Simulation summary

Ag2HgSiSe4 (space group I-4) | HSE06 | total spin moment per formula unit 0.00 μB